Computed values

| Compound | Symmetry | Theory | Remark | Result | experiment |
|---|---|---|---|---|---|
| monoclinic PrYb3S6 | P21/m | r2SCAN+rVV10 | One compound that might be among its lowest competing phases, Pr4Yb11S22 (structure by analogy, space group C2/m, with 37 atoms in its primitive cell), went uncalculated, so the energy above the hull may be too low | formation energy relative to the convex hull 52 meV per atom | - |
| orthorhombic CdGaCrO4 | Imma | r2SCAN+U | - | formation energy relative to the convex hull 0.0 meV per atom; D_calc 6.18 g/cm3 | - |
| monoclinic CsCuAsO4 | C2/m | r2SCAN+U | - | formation energy relative to the convex hull 0.0 meV per atom; D_calc 4.46 g/cm3 | - |
| triclinic PuSe2Br2 | P-1 | r2SCAN+rVV10 | - | formation energy relative to the convex hull 44 meV per atom; crystal binding energy relative to isolated atoms 3.74 eV per atom; D_calc 6.07 g/cm3; SOC-corrected formation energy -1.330 eV per atom | - |
| rhombohedral BaNiCr2O8 | R-3 | r2SCAN+U | - | formation energy relative to the convex hull 31 meV per atom; D_calc 4.49 g/cm3 | - |
| HfZrCo2Sb2 | Pm | r2SCAN | - | formation energy relative to the convex hull 0.0 meV per atom; crystal binding energy relative to isolated atoms 5.16 eV per atom; D_calc 9.48 g/cm3; SOC-corrected formation energy -0.727 eV per atom | - |
| trigonal La2H2I3Cl | P3m1 | r2SCAN+rVV10 | - | formation energy relative to the convex hull 3 meV per atom; crystal binding energy relative to isolated atoms 4.02 eV per atom; D_calc 5.16 g/cm3; SOC-corrected formation energy -1.666 eV per atom | - |
| Cu2TeS3 | Cc | r2SCAN | - | formation energy relative to the convex hull 57 meV per atom; crystal binding energy relative to isolated atoms 3.29 eV per atom; D_calc 4.82 g/cm3; SOC-corrected formation energy -0.133 eV per atom | - |
| NaVCl3 | C2/c | r2SCAN+U | - | formation energy relative to the convex hull 37 meV per atom; D_calc 2.59 g/cm3 | - |
| monoclinic Cs2Hg2PtBr8 | C2/m | r2SCAN+rVV10 | - | formation energy relative to the convex hull 21 meV per atom; crystal binding energy relative to isolated atoms 2.61 eV per atom; D_calc 5.79 g/cm3; SOC-corrected formation energy -0.979 eV per atom | - |
| orthorhombic LiAlP4O12 | Pbcn | r2SCAN | - | formation energy relative to the convex hull 1 meV per atom; crystal binding energy relative to isolated atoms 5.46 eV per atom; D_calc 2.53 g/cm3 | density 2.541 g/cm³ (orthorhombic, single crystal, calculated from X-ray cell) |
| triclinic NaPaCl14 | P1 | r2SCAN+rVV10 | - | formation energy relative to the convex hull 37 meV per atom; crystal binding energy relative to isolated atoms 2.81 eV per atom; D_calc 2.68 g/cm3; SOC-corrected formation energy -1.166 eV per atom | - |